{"compound": "hexagonal Zr6GaP2", "space_group": "P-62m, hexagonal", "method": "r2SCAN", "number of 3p electrons per phosphorus atom in filled states": 3.8, "phosphorus 3p band centre (filled states only, Fermi level at zero) [eV]": -3.86}
{"compound": "trigonal Ba3Sr2Ca2In4", "space_group": "P-3m1, trigonal", "method": "r2SCAN", "N(EF) [per eV per atom]": 0.39}
{"compound": "monoclinic lanthanum orthotantalate", "system": "point defect V_O, site 4e at 0.16 -0.01 0.14", "method": "r²SCAN with HSE06 band edges", "remark": "further charges may be stable", "number of unpaired electrons per defect of charge +2": 0.00, "number of unpaired electrons per defect of charge +1": 1, "number of unpaired electrons per defect of charge 0": 0.00}
{"compound": "aluminium nitride", "system": "Ge_Al-Sc_Al associate", "method": "HSE06", "remark": "some electrons of Ge_Al–Sc_Al(-2) may be the host's own; shallow levels aren't counted", "lowest stable q [e]": -2}